| Formula | Space group | System | Theory | Remark | Result |
|---|---|---|---|---|---|
| zinc telluride | P6$_3$mc, hexagonal | Cu-on-Zn substitution, Wyckoff position 2b at (1/3, 2/3, 0.12) | r2SCAN+rVV10 with HSE06 band edges | further charges may be stable | number of unpaired electrons in the 0 charge state 1; number of unpaired electrons in the -1 charge state 0.00 |
| ordered AgGaTe$_{0.5}$S$_{1.5}$ | C2, monoclinic | Co-on-Ga substitution | r2SCAN with HSE06 band edges | - | number of unpaired electrons in the 0 charge state 4; number of unpaired electrons in the -1 charge state 3 |
| strontium magnesium nickel hydride (SrMgNiH$_4$) | P2$_1$3, cubic | Sr vacancy | r2SCAN with HSE06 band edges | - | number of unpaired electrons in the 0 charge state 2; number of unpaired electrons in the -1 charge state 1; number of unpaired electrons in the -2 charge state 0.00 |
| Al$_2$SiTe | I$\bar{4}$2d, tetragonal | Ce-on-Al substitution | r2SCAN+rVV10 with HSE06 band edges | - | number of unpaired electrons in the +2 charge state 1; number of unpaired electrons in the 0 charge state 1 |
| Cu$_3$PSe$_2$S$_2$ | Pmn2$_1$, orthorhombic | Mg-on-Cu substitution, Wyck. 2a, frac. coords. 0 0.17 0 | r2SCAN with HSE06 band edges | - | number of unpaired electrons in the +1 charge state 0.00; number of unpaired electrons in the 0 charge state 1 |
| ordered In$_{0.25}$Ga$_{0.75}$N | Cm, monoclinic | Mg-on-In substitution | r2SCAN with HSE06 band edges | further charges may be stable | number of unpaired electrons in the 0 charge state 1; number of unpaired electrons in the -1 charge state 0.00 |
| LiGeBO$_4$ | I$\bar{4}$, tetragonal | Be-on-B substitution | r2SCAN with HSE06 band edges | further charges may be stable | number of unpaired electrons in the 0 charge state 1; number of unpaired electrons in the -1 charge state 0.00 |
| titanium tin oxide (TiSn$_7$O$_{16}$) | Immm, orthorhombic | Sb-on-Sn substitution, Wyckoff 4j, x = 0.5, y = 0, z = 0.38 | r2SCAN with HSE06 band edges | further charges may be stable | number of unpaired electrons in the +1 charge state 0.00; number of unpaired electrons in the 0 charge state 1 |
| Ba2CaBi2 | Cmc21 | Ca vacancy | r2SCAN+rVV10 with HSE06 band edges | - | number of unpaired electrons in the -1 charge state 1; number of unpaired electrons in the -2 charge state 0.00 |
| indium niobate | C2/m, monoclinic | Ni-on-Nb substitution | r2SCAN with HSE06 band edges | further charges may be stable | number of unpaired electrons in the +3 charge state 2; number of unpaired electrons in the +2 charge state 1; number of unpaired electrons in the +1 charge state 0.00; number of unpaired electrons in the -1 charge state 2; number of unpaired electrons in the -2 charge state 3 |
| alpha-cuprous aluminum tetrachloride | - | Cu vacancy | r2SCAN with HSE06 band edges | further charges may be stable | number of unpaired electrons in the 0 charge state 1; number of unpaired electrons in the -1 charge state 0.00 |
| ordered ZnTe$_{0.25}$Se$_{0.75}$ | P$\bar{4}$3m, cubic | Li-on-Zn substitution | r2SCAN+rVV10 with HSE06 band edges | further charges may be stable | number of unpaired electrons in the 0 charge state 1; number of unpaired electrons in the -1 charge state 0.00 |
| ordered AgAlTe$_{1.5}$Se$_{0.5}$ | C2, monoclinic | Te vacancy, Wyck. 2a, frac. coords. 0 0.71 0 | r2SCAN+rVV10 with HSE06 band edges | - | number of unpaired electrons in the +2 charge state 0.00; number of unpaired electrons in the 0 charge state 0.00; number of unpaired electrons in the -1 charge state 1; number of unpaired electrons in the -2 charge state 0.00 |
| ordered Cd$_{0.5}$Zn$_{0.5}$Te | P$\bar{4}$m2, tetragonal | Te antisite on the Cd site | r2SCAN+rVV10 with HSE06 band edges | - | number of unpaired electrons in the +2 charge state 0.00; number of unpaired electrons in the +1 charge state 1; number of unpaired electrons in the 0 charge state 0.00; number of unpaired electrons in the -1 charge state 1; number of unpaired electrons in the -2 charge state 0.00 |
| L-Mg$_2$NF | - | N self-interstitial | r2SCAN with HSE06 band edges | - | number of unpaired electrons in the +2 charge state 1; number of unpaired electrons in the +1 charge state 2; number of unpaired electrons in the 0 charge state 1; number of unpaired electrons in the -1 charge state 0.00 |
| AuAlTe2 | P42/m | interstitial H | r2SCAN+rVV10 with HSE06 band edges | - | number of unpaired electrons in the +1 charge state 0.00; number of unpaired electrons in the 0 charge state 1; number of unpaired electrons in the -1 charge state 0.00 |
| tetragonal zinc orthotitanate | - | H in an interstitial position | r2SCAN with HSE06 band edges | - | number of unpaired electrons in the +1 charge state 0.00; number of unpaired electrons in the 0 charge state 1; number of unpaired electrons in the -1 charge state 0.00 |
| magnesium scandium gallium oxide (MgScGaO$_4$) | Imma, orthorhombic | Li-on-Mg substitution | r2SCAN with HSE06 band edges | further charges may be stable | number of unpaired electrons in the 0 charge state 1; number of unpaired electrons in the -1 charge state 0.00 |
| alpha-lithium orthoborate | - | B self-interstitial | r2SCAN with HSE06 band edges | - | number of unpaired electrons in the +3 charge state 0.00; number of unpaired electrons in the +2 charge state 1; number of unpaired electrons in the +1 charge state 0.00; number of unpaired electrons in the 0 charge state 1; number of unpaired electrons in the -1 charge state 0.00; number of unpaired electrons in the -2 charge state 1 |
| magnesium aluminate spinel | - | N-on-O substitution | r2SCAN with HSE06 band edges | - | number of unpaired electrons in the +3 charge state 0.00; number of unpaired electrons in the +2 charge state 1; number of unpaired electrons in the +1 charge state 2; number of unpaired electrons in the 0 charge state 1; number of unpaired electrons in the -1 charge state 0.00 |
| rubidium selenide (Rb$_2$Se$_2$) | P$\bar{6}$2m, hexagonal | I-on-Se substitution, 4h (1/3, 2/3, z) site with z = 0.2 | r2SCAN+rVV10 with HSE06 band edges | further charges may be stable | number of unpaired electrons in the 0 charge state 1; number of unpaired electrons in the -1 charge state 0.00 |
| magnesium cadmium oxide (Mg$_2$CdO$_3$) | P$\bar{3}$m1, trigonal | N-on-O substitution, Wyckoff 2d, x = 1/3, y = 2/3, z = 0.81 | r2SCAN with HSE06 band edges | - | number of unpaired electrons in the +1 charge state 2; number of unpaired electrons in the 0 charge state 1; number of unpaired electrons in the -1 charge state 0.00 |
| sinnerite (Cu$_6$As$_4$S$_9$) | - | Fe-on-As substitution, Wyck. 1a, frac. coords. 0.87 0.29 0.37 | r2SCAN with HSE06 band edges | further charges may be stable | number of unpaired electrons in the -1 charge state 4; number of unpaired electrons in the -2 charge state 3 |
| Ca2LaNbO6 | Pc | Ce on Ca's site, site 2a at 0.23 0.25 0.75 | r2SCAN with HSE06 band edges | further charges may be stable | number of unpaired electrons in the +2 charge state 0.00; number of unpaired electrons in the +1 charge state 1 |
| YSi$_3$N$_5$ | P2$_1$2$_1$2$_1$, orthorhombic | Al-on-Si substitution, Wyck. 4a, frac. coords. 0.04 0.96 0.04 | r2SCAN with HSE06 band edges | further charges may be stable | number of unpaired electrons in the 0 charge state 1; number of unpaired electrons in the -1 charge state 0.00 |
| t-zirconia | - | Zr self-interstitial | r2SCAN with HSE06 band edges | further charges may be stable | number of unpaired electrons in the +4 charge state 0.00; number of unpaired electrons in the +2 charge state 0.00; number of unpaired electrons in the +1 charge state 1; number of unpaired electrons in the 0 charge state 0.00 |
| CuAlS2 | P-4m2 | Cu on Al's site | r2SCAN with HSE06 band edges | - | number of unpaired electrons in the -1 charge state 1; number of unpaired electrons in the -2 charge state 0.00 |
| ZnAl$_2$GeN$_4$ | I$\bar{4}$2m, tetragonal | Ga-on-Ge substitution | r2SCAN with HSE06 band edges | further charges may be stable | number of unpaired electrons in the 0 charge state 1; number of unpaired electrons in the -1 charge state 0.00 |
| scheelite-type yttrium orthovanadate | - | vanadium self-interstitial | r2SCAN with HSE06 band edges | - | number of unpaired electrons in the +5 charge state 0.00; number of unpaired electrons in the +4 charge state 1; number of unpaired electrons in the +3 charge state 2; number of unpaired electrons in the +2 charge state 1; number of unpaired electrons in the +1 charge state 2; number of unpaired electrons in the 0 charge state 3 |
| ordered Cd$_{0.5}$Zn$_{0.5}$O | Pna2$_1$, orthorhombic | Zn vacancy | r2SCAN with HSE06 band edges | further charges may be stable | number of unpaired electrons in the +2 charge state 0.00; number of unpaired electrons in the 0 charge state 0.00; number of unpaired electrons in the -1 charge state 1; number of unpaired electrons in the -2 charge state 0.00 |
| Cs$_2$UO$_2$(P$_2$O$_7$) | Pmmn, orthorhombic | N-on-O substitution, Wyck. 2b, frac. coords. 0.25 0.75 0.09 | r2SCAN with HSE06 band edges | - | number of unpaired electrons in the 0 charge state 1; number of unpaired electrons in the -1 charge state 0.00 |
| Cu$_3$SbSe$_3$ | Pnma, orthorhombic | Sb antisite on the Cu site, 4c (0.21, 0.25, 0.05) | r2SCAN with HSE06 band edges | further charges may be stable | number of unpaired electrons in the +2 charge state 0.00; number of unpaired electrons in the 0 charge state 0.00; number of unpaired electrons in the -1 charge state 1; number of unpaired electrons in the -2 charge state 0.00 |